Computed values

We ran r2SCAN on Co8Si31B in Pmm2 (no spin) and found that its volume is 13.7 Å³/atom.

We ran r2SCAN on orthorhombic Tl3Al2(PO4)3 in Pnma and found that its calculated band gap is 3.91 eV.